DFT results

With r²SCAN, we obtain for cubic SnAg4Ba in F-43m a permittivity at 633 nm (ε1) of -16 and a permittivity at 633 nm (ε2) of 40. With r²SCAN, we obtain for monoclinic Pt2IrLa4 in C2/m a permittivity at 633 nm (ε1) of -1.0 and a permittivity at 633 nm (ε2) of 16. Calculations on orthorhombic Ga2AgLa in Pnma with r²SCAN yield a permittivity at 633 nm (ε1) of 1.9 and a permittivity at 633 nm (ε2) of 32. With r²SCAN, we obtain for tetragonal GaPdMg6 in I4/mmm a permittivity at 633 nm (ε1) of -28 and a permittivity at 633 nm (ε2) of 19. Calculations on Y2Pd3PtGa4 in P-4m2 with r²SCAN yield a permittivity at 633 nm (ε1) of -9.0 and a permittivity at 633 nm (ε2) of 11. Calculations on monoclinic MgYbF4 in C2/c with r²SCAN yield a permittivity at 633 nm (ε1) of 2.8 and a permittivity at 633 nm (ε2) of 0.36. Calculations on orthorhombic Al4NiEr in Cmcm with r²SCAN yield a permittivity at 633 nm (ε1) of 0.83 and a permittivity at 633 nm (ε2) of 25. Calculations on TbPtSi in Pnma with r²SCAN yield a permittivity at 633 nm (ε1) of 1.3 and a permittivity at 633 nm (ε2) of 15. Calculations on L10 PtMn with r²SCAN yield a permittivity at 633 nm (ε1) of 6.3 and a permittivity at 633 nm (ε2) of 58. Calculations on tetragonal AuIr3Sr2Sb4 in P-4m2 with r²SCAN yield a permittivity at 633 nm (ε1) of -3.8 and a permittivity at 633 nm (ε2) of 9.9. Calculations on TiRuIr6 in P4/mmm with r²SCAN yield a permittivity at 633 nm (ε1) of -4.3 and a permittivity at 633 nm (ε2) of 35. With r²SCAN, we obtain for cubic Al2Pd6B in Fm-3m a permittivity at 633 nm (ε1) of -13 and a permittivity at 633 nm (ε2) of 23. With r²SCAN, we obtain for tetragonal In4Au3PdBa2 in P-4m2 a permittivity at 633 nm (ε1) of -15 and a permittivity at 633 nm (ε2) of 15. With r²SCAN, we obtain for LaRhCuAl5 in Imm2 a permittivity at 633 nm (ε1) of -0.03 and a permittivity at 633 nm (ε2) of 24. With r²SCAN, we obtain for tetragonal Zn6IrMg2 in P4_2/mnm a permittivity at 633 nm (ε1) of -16 and a permittivity at 633 nm (ε2) of 23. With r²SCAN, we obtain for tetragonal AlScGe2 in I4/mmm a permittivity at 633 nm (ε1) of 2.9 and a permittivity at 633 nm (ε2) of 32. Calculations on rhombohedral Sn2Fe3S2 in R-3m with r²SCAN yield a permittivity at 633 nm (ε1) of 2.1 and a permittivity at 633 nm (ε2) of 20. Calculations on PtCu3Au2 in Cmmm with r²SCAN yield a permittivity at 633 nm (ε1) of -12 and a permittivity at 633 nm (ε2) of 16. Calculations on tetragonal Al4RuLaSi2 in P4/mmm with r²SCAN yield a permittivity at 633 nm (ε1) of -0.20 and a permittivity at 633 nm (ε2) of 24. With r2SCAN+U, we obtain for CuNi2O4 in Fd-3m a permittivity at 633 nm (ε2) of 4.2. With r²SCAN, we obtain for tetragonal PdCo8 in I4/mmm a permittivity at 633 nm (ε1) of -9.9 and a permittivity at 633 nm (ε2) of 22. Calculations on tetragonal CrInSeF2 in P4/mmm with r²SCAN yield a permittivity at 633 nm (ε1) of -2.2 and a permittivity at 633 nm (ε2) of 1.8. Calculations on Sc5AgIn4 in P4/mmm with r²SCAN yield a permittivity at 633 nm (ε1) of 2.0 and a permittivity at 633 nm (ε2) of 16. With r²SCAN, we obtain for orthorhombic Au2Ni3Nb in Cmmm a permittivity at 633 nm (ε1) of 4.7 and a permittivity at 633 nm (ε2) of 34. Calculations on ZrTi3N in Pm-3m with r²SCAN yield a permittivity at 633 nm (ε1) of 2.1 and a permittivity at 633 nm (ε2) of 23. Calculations on orthorhombic CrW3V2 in Cmmm with r²SCAN yield a permittivity at 633 nm (ε1) of 3.9 and a permittivity at 633 nm (ε2) of 25. With r²SCAN, we obtain for U2Co2In in P4/mbm a permittivity at 633 nm (ε1) of -0.70 and a permittivity at 633 nm (ε2) of 27. With r²SCAN, we obtain for monoclinic Au2LaCa2 in P2_1/m a permittivity at 633 nm (ε1) of -7.9 and a permittivity at 633 nm (ε2) of 11. With r²SCAN, we obtain for BaPdSn2 in R-3m a permittivity at 633 nm (ε1) of 1.3 and a permittivity at 633 nm (ε2) of 11. Calculations on tetragonal PdNi2MnN in P4/mmm with r²SCAN yield a permittivity at 633 nm (ε1) of -2.7 and a permittivity at 633 nm (ε2) of 16. With r²SCAN, we obtain for orthorhombic Zn4Ca3Si4 in Immm a permittivity at 633 nm (ε1) of 19 and a permittivity at 633 nm (ε2) of 25. Calculations on orthorhombic Nb5Sr5O17 in Pnnm with r²SCAN yield a permittivity at 633 nm (ε1) of 3.7 and a permittivity at 633 nm (ε2) of 0.07.